Calculated properties

crystal & symmetry & functional & result \\
\hline
orthorhombic AgCsF₆Fe & Pnma, No. 62 & r²SCAN+U & nearest-neighbour Fe–F distance 1.92 Å; nearest-neighbour Ag–F distance 2.05 Å; nearest-neighbour Cs–F distance 3.08 Å \\
trigonal Li₂MnO₈RaV₂ & P3̄, No. 147 & r²SCAN+U & nearest-neighbour V–O distance 1.70 Å; nearest-neighbour Li–O distance 1.97 Å; nearest-neighbour Mn–O distance 2.18 Å; nearest-neighbour Ra–O distance 2.91 Å \\
orthorhombic AlY₂Zr & Imm2, No. 44 & r2SCAN & nearest-neighbour Zr–Al distance 2.88 Å; nearest-neighbour Y–Al distance 3.08 Å \\
orthorhombic Ni₆Pt₅W & Immm, No. 71 & r2SCAN & nearest-neighbour Ni–Pt distance 2.56 Å; nearest-neighbour W–Ni distance 2.59 Å \\
CaV2Ga4 & I4/mmm & r2SCAN & smallest gallium–gallium separation d_min 2.62 Å; smallest vanadium–vanadium separation d_min 2.66 Å; nearest-neighbour Ca–Ga distance 2.85 Å \\
cubic RhSc₄Zn & F4̄3m, No. 216 & r2SCAN & nearest-neighbour Sc–Rh distance 2.65 Å; smallest zinc–zinc separation d_min 2.85 Å; nearest-neighbour Sc–Zn distance 2.93 Å \\
monoclinic Al₂As₃Fr₃ & P2₁/m, No. 11 & r²SCAN+rVV10 & nearest-neighbour Al–As distance 2.45 Å; nearest-neighbour Fr–As distance 3.59 Å \\
tetragonal Cu₃NiPd₂ & P4/mmm, No. 123 & r2SCAN & nearest-neighbour Ni–Cu distance 2.44 Å; nearest-neighbour Pd–Cu distance 2.58 Å \\
rhombohedral Cl₂GePm₂ & R3̄m, No. 166 & r²SCAN+rVV10 & nearest-neighbour Pm–Cl distance 2.88 Å; nearest-neighbour Pm–Ge distance 2.94 Å \\
Sc2ZrAlC & P4/mmm & r2SCAN & nearest-neighbour Sc–C distance 2.24 Å; nearest-neighbour Zr–C distance 2.28 Å; nearest-neighbour Zr–Al distance 3.16 Å \\
monoclinic CdI₄InRb & P2₁/m, No. 11 & r²SCAN+rVV10 & nearest-neighbour Cd–I distance 2.76 Å; nearest-neighbour In–I distance 3.44 Å; nearest-neighbour Rb–I distance 3.60 Å \\
AgMo6Br13 & P-1 & r²SCAN+U+rVV10 & nearest-neighbour Mo–Br distance 2.58 Å; nearest-neighbour Ag–Br distance 2.65 Å \\
monoclinic Eu₃P₄Pd₂ & C2/m, No. 12 & r2SCAN & smallest phosphorus–phosphorus separation d_min 2.28 Å; nearest-neighbour Pd–P distance 2.35 Å; nearest-neighbour Eu–P distance 3.04 Å \\
orthorhombic Ba₂MgS₅Sn & Cmc2₁, No. 36 & r²SCAN+rVV10 & nearest-neighbour Sn–S distance 2.37 Å; nearest-neighbour Mg–S distance 2.43 Å; nearest-neighbour Ba–S distance 3.05 Å \\
ζ-Cu₁₀Sb₃ & - & r2SCAN & smallest copper–copper separation d_min 2.55 Å; nearest-neighbour Cu–Sb distance 2.69 Å \\
tetragonal AgLa₂Sc & P4mm, No. 99 & r2SCAN & nearest-neighbour Sc–Ag distance 2.93 Å; nearest-neighbour La–Ag distance 3.37 Å; nearest-neighbour La–Sc distance 3.52 Å \\
trigonal CrO₆TeTl & P3̄1c, No. 163 & r2SCAN & nearest-neighbour Te–O distance 1.93 Å; nearest-neighbour Cr–O distance 1.97 Å; nearest-neighbour Tl–O distance 2.29 Å \\
rhombohedral CaPd₂Sb & R3̄m, No. 166 & r2SCAN & nearest-neighbour Pd–Sb distance 2.70 Å; nearest-neighbour Ca–Pd distance 2.91 Å \\
Ba4AsTe2Cl & P2/m & r²SCAN+rVV10 & nearest-neighbour Ba–As distance 3.25 Å; nearest-neighbour Ba–Cl distance 3.35 Å; nearest-neighbour Ba–Te distance 3.42 Å \\
KCoRhSe3 & P21/m & r2SCAN & nearest-neighbour Co–Se distance 2.36 Å; nearest-neighbour Rh–Se distance 2.47 Å; nearest-neighbour K–Se distance 3.30 Å \\
orthorhombic Al₃Au₃La & Pmmn, No. 59 & r2SCAN & nearest-neighbour Au–Al distance 2.55 Å; nearest-neighbour La–Au distance 3.20 Å \\
monoclinic NH₄Ni(HCO₂)Cl₂ & C2/c, No. 15 & r²SCAN+U+rVV10 & nearest-neighbour N–H distance 1.02 Å; nearest-neighbour H–C distance 1.10 Å; nearest-neighbour C–O distance 1.26 Å; nearest-neighbour Ni–O distance 2.04 Å; nearest-neighbour H–Cl distance 2.41 Å \\
ZrIrB4 & Pbam & r2SCAN & smallest boron–boron separation d_min 1.69 Å; nearest-neighbour Ir–B distance 2.21 Å; nearest-neighbour Zr–B distance 2.55 Å \\
monoclinic C₂₄H₃₄O₆ & C2, No. 5 & r²SCAN+rVV10 & nearest-neighbour C–H distance 1.08 Å; nearest-neighbour C–O distance 1.36 Å; smallest carbon–carbon separation d_min 1.39 Å \\
orthorhombic Bi₄Pd₃Sr₂ & Fmmm, No. 69 & r²SCAN+rVV10 & nearest-neighbour Pd–Bi distance 2.74 Å; nearest-neighbour Sr–Bi distance 3.52 Å \\
hexagonal As₂CrZr₆ & P6̄2m, No. 189 & r2SCAN & nearest-neighbour Zr–Cr distance 2.64 Å; nearest-neighbour Zr–As distance 2.85 Å \\
trigonal HfLaO₆Sb & P312, No. 149 & r2SCAN & nearest-neighbour Sb–O distance 1.99 Å; nearest-neighbour Hf–O distance 2.09 Å; nearest-neighbour La–O distance 2.47 Å \\
monoclinic AlAu₆Cu₅ & P2/m, No. 10 & r2SCAN & nearest-neighbour Au–Al distance 2.66 Å; nearest-neighbour Cu–Au distance 2.66 Å \\
tetragonal AgAlGeTe₄ & I4̄, No. 82 & r²SCAN+rVV10 & nearest-neighbour Ge–Te distance 2.61 Å; nearest-neighbour Al–Te distance 2.64 Å; nearest-neighbour Ag–Te distance 2.78 Å \\
hexagonal B₆Mg₂Mo & P6/mmm, No. 191 & r2SCAN & smallest boron–boron separation d_min 1.74 Å; nearest-neighbour Mo–B distance 2.42 Å; nearest-neighbour Mg–B distance 2.44 Å \\
TlPdTeO6 & P-31c & r2SCAN & nearest-neighbour Te–O distance 1.95 Å; nearest-neighbour Pd–O distance 2.02 Å; nearest-neighbour Tl–O distance 2.37 Å \\
CsTcHBr6 & P-1 & r²SCAN+rVV10 & nearest-neighbour H–Br distance 1.70 Å; nearest-neighbour Tc–Br distance 2.49 Å; nearest-neighbour Cs–Br distance 3.71 Å \\